Calculations on GeTe<sub>2</sub> [I-42d] with r2SCAN and r2SCAN+rVV10 yield an ε<sub>s</sub> of 14.9.
Calculations on a neutral Cu antisite on the Sc site (next to 3 Cu, 4 Ni and 1 Pd) in Sc<sub>4</sub>PdNi<sub>2</sub>Cu [R-3m] (32-atom host supercell) with DFT-PBEsol yield a DOS near E<sub>F</sub> (about ±0.4 eV) of 0.674 states/eV per atom.